F4MnV (Cmmm, #65) / r2SCAN+U / net moment: 2.00 μB/formula unit
CrN5Ti4 (I4/mmm, #139) / LDA (remark: not the ground state) / total spin moment: 0.00 μB/formula unit